Calculated properties

cubic Mg27S4Se6Te17 (F-43m, #216) by HSE06 => calculated smallest valence-to-conduction band separation at the same k-point 2.71 eV
orthorhombic Cs2Sb (Pnma, #62) by HSE06 => calculated smallest valence-to-conduction band separation at the same k-point 0.73 eV
monoclinic Ag2SSe2Te (Cc, #9) by r2SCAN => refractive index n for polarisation along θ = 17° from z, φ = 0° from x 3.506, refractive index n_b (E ∥ b) 3.713, refractive index n for polarisation along θ = 73° from z, φ = 180° from x 3.750
monoclinic Al2S5Zn2 (P21, #4) by r2SCAN (remark: signs depend on the cell's orientation) => Pockels tensor component r22 1.29 pm/V, Pockels tensor component r32 -0.94 pm/V, Pockels tensor component r12 -0.85 pm/V, Pockels tensor component r43 -0.84 pm/V, Pockels tensor component r61 -0.75 pm/V, Pockels tensor component r41 0.03 pm/V
gehlenite (Al2Ca2O7Si) by r2SCAN => E_f -3.30 eV/atom; vs expt.: formation enthalpy = -3981.7 kJ/mol, or -3.439 eV/atom (gehlenite, 298.15 K)
monoclinic CdCl8Pb2Sr (P2/m, #10) by r²SCAN+rVV10 => average volume per atom 29.7 Å³ per atom
GdGe26Si26Bi (R3m) by HSE06 => calculated band gap 0.68 eV
cubic GaMgPdPt (F-43m, #216) by r2SCAN => average volume of magnesium atoms by Bader partitioning 5.0 Å³, average volume of palladium atoms by Bader partitioning 18.9 Å³, average volume of platinum atoms by Bader partitioning 23.3 Å³, average volume of gallium atoms by Bader partitioning 12.5 Å³
trigonal Al2H2Sr (P-3m1, #164), mobile electrons by HSE06 + spin-orbit coupling => thermoelectric power (TEP) at 900 K with doping of 1e+18 per cubic centimetre -35 μV/K, thermoelectric power (TEP) at 900 K with doping of 1e+19 per cubic centimetre -37 μV/K, thermoelectric power (TEP) at 900 K with doping of 1e+20 per cubic centimetre -60 μV/K, thermoelectric power (TEP) at 900 K with doping of 1e+21 per cubic centimetre -64 μV/K
triclinic C8H30N4O12P4 (P-1, #2) by r²SCAN+rVV10 => calculated smallest valence-to-conduction band separation at the same k-point 6.38 eV
Sr2GeBr6 (P21/c) by r²SCAN+rVV10 => conduction-band density-of-states effective mass 1.6 m0, N_C (300 K) 5e+19 cm^-3, gap to the next-higher conduction band 0.02 eV, m_h* 3.0 m0, DOS effective mass m*_DOS (holes) 2.8 m0, effective density of states at the valence band edge at 300 K 1.2e+20 cm^-3
GdCrPoO6 (P-31c) by r2SCAN => convex hull distance ΔE_hull 140 meV/atom, cohesive energy 5.06 eV/atom, mass density 7.19 g/cm^3, formation energy with SOC -2.006 eV/atom